r2SCAN+D3(BJ) predicts that BaMgBiH in P4/nmm has a conventional cell volume of 208.2 Å³ and a number of atoms in the cell of 8. r2SCAN+rVV10 predicts that cubic CeB$_{6}$ in #221 has a unit cell volume (Z = 1) of 69.93 Å³. r2SCAN+rVV10 predicts that trigonal Al$_{2}$GeS$_{4}$ in #164 has a volume of the unit cell (Z = 1) of 148.4 Å³. PET-OMAD-S (machine-learned potential) gives monoclinic Ga$_{7}$W$_{4}$Ta$_{2}$B in #5 a unit cell volume (28 atoms) of 411.2 Å³ and a volume per atom of 14.68 Å³.